DFT results

DFT (r2SCAN) gives Sr₅Ba₂₄ (Cm, no. 8) an orbital-resolved DOS at EF for Ba 5d (eV⁻¹ per Ba atom) of 0.75 and an orbital-resolved DOS at EF for Sr 4d (eV⁻¹ per Sr atom) of 0.36.
DFT (r2SCAN) predicts that PtRh₆Ru₂ (C2/m, no. 12) has a ρλ product along the least favorable axis of 6.77 ×10⁻¹⁶ Ω m².
DFT (r2SCAN) predicts that Pt₃Ir₂Ti₄ (C2/m, no. 12) has a calculated band gap Eg of 0.00 eV.
DFT (r2SCAN) predicts that Sn₄CuPd₂ (R3̄m, no. 166) (under 3 GPa) has a lowest zone-center optical phonon frequency (negative if imaginary) of 55.08 1/cm.